First-principles data

Calculations on Ca5MgS6 (space group C2/m) with DFT-r2SCAN yield a vibrational entropy at 50 K of 16 J/(mol K), a vibrational entropy at 100 K of 85 J/(mol K), a vibrational entropy at 200 K of 229 J/(mol K), a vibrational entropy at 298 K of 335 J/(mol K), a vibrational entropy at 600 K of 534 J/(mol K) and a vibrational entropy at 1000 K of 685 J/(mol K).